DFT results

According to HSE06 hybrid DFT, KBiGeTe3 [P3m1, no. 156] has a calculated electronic band gap of 1.41 eV.
According to r2SCAN+rVV10 with HSE06 band edges, a missing silver atom in AgCu2TaSe4 [P-42m, no. 111] (growth conditions most conducive to defect formation) (remark: further charges may be stable) has a formation energy for EF in the middle of the band gap of 0.14 eV.
According to r2SCAN+rVV10, BaSnSiS4 [P21/m] has an EFG tensor eigenvalue Vzz for Si of 1.06 ×10²¹ V/m² and a ηQ(Si) of 0.11.
According to r2SCAN+rVV10, Ba3TiS5 [I4/mcm, no. 140] has a F_vib including zero-point energy at 50 K of 31 meV per atom, a F_vib including zero-point energy at 100 K of 26 meV per atom, a F_vib including zero-point energy at 200 K of 4 meV per atom, a F_vib including zero-point energy at 298 K of -29 meV per atom, a F_vib including zero-point energy at 600 K of -171 meV per atom and a F_vib including zero-point energy at 1000 K of -419 meV per atom.
At the r2SCAN meta-GGA level, Fe2CoGaN [P4/mmm, no. 123] shows an EFG tensor eigenvalue Vzz for Ga of -0.78 ×10²¹ V/m², a ηQ(Ga) of 0.00, a size of the Ga NMR quadrupolar coupling CQ of 3.24 MHz, a highest ν_NQR(Ga) of 1.62 MHz, an EFG tensor eigenvalue Vzz for N of 0.97 ×10²¹ V/m² and a ηQ(N) of 0.00.
According to r2SCAN meta-GGA, kukharenkoite-(La) (Ba2La(CO3)3F) has a max. polar LO freq. of 1552 cm^-1.
At the DFT (PBEsol) level, Al3GaAsSb3 [Pmm2, no. 25] shows a calculated electronic band gap of 0.51 eV.
At the r2SCAN meta-GGA level, Ag3BrI2 [Imm2] shows a formation energy per atom of -0.45 eV/atom.
According to r2SCAN+D3(BJ), CsRb2KH4 [Cmmm, no. 65] has a formation energy per atom of -0.29 eV/atom.
At the r2SCAN meta-GGA level, MnFeGa [Pnma, no. 62] (remark: metallic, and in good metals electrons carry most of the heat) shows a Wiedemann–Franz estimate of the electron thermal conductivity in PBEsol at 300 K of 31 W m-1 K-1, a B/G ratio of 1.79, a longitudinal wave speed cL of 5.38 km s⁻¹, a shear-wave speed cs of 3.04 km s⁻¹, an average sound speed v_avg of 3.38 km s⁻¹, a Debye temperature θD of 426 K and a κL,min of 1.1 W m-1 K-1.
According to r2SCAN meta-GGA, CaLa6Mg5 [Cmmm, no. 65] has an EFG tensor eigenvalue Vzz for Ca of 0.46 ×10²¹ V/m², a ηQ(Ca) of 0.49, a size of the Ca NMR quadrupolar coupling CQ of 0.453 MHz and a highest ν_NQR(Ca) of 0.095 MHz.
At the r2SCAN meta-GGA level, TiCrAg [P4/nmm, no. 129] (remark: The state that began with all its spins parallel has lost its moments, and lies 211 meV per spin above this order in r2SCAN, which is far less than parallel spins do in the model. So its spins don't follow the model, and none of these values can be relied on) shows a mean atomic spin moment of chromium including its induced spin density of 1.4 μB.
According to HSE06 hybrid DFT, kotulskite (palladium monotelluride) [P63/mmc, no. 194] has a lowest ω_opt(Γ) (< 0 if imaginary) of 76.22 cm^-1.
At the r2SCAN+U+rVV10 level, a (010)-oriented In2CrTiF8 surface [P-1, no. 2] (terminated by half a layer of In, with 2 F beneath) shows a local moment on the chromium atoms nearest the surface of 2.40 μB and a local moment on the titanium atoms nearest the surface of 0.69 μB.
According to r2SCAN meta-GGA, La2MgTiO6 [P21/c] has a single-crystal elastic constant C11 of 302 GPa, a single-crystal elastic constant C12 of 103 GPa, a single-crystal elastic constant C13 of 117 GPa, a single-crystal elastic constant C22 of 238 GPa, a single-crystal elastic constant C23 of 91.1 GPa and a single-crystal elastic constant C33 of 271 GPa.
According to r2SCAN meta-GGA, HfTa2Mo3 [P4/mmm, no. 123] has a dip position in the reflection spectrum of 480 nm and a minimum reflectance of the dip of 45 %.